DFT results

We ran DFT-r2SCAN on UPd5Ag2 in I4/mmm and found that its tensile strain at the peak stress is 16 % and its ideal tensile strength along c is 12.15 GPa.
When BaCu4O4 in P4/nbm is calculated with DFT-r2SCAN, the tensile strain at the peak stress is 7 % and the ideal tensile strength along c is 4.20 GPa.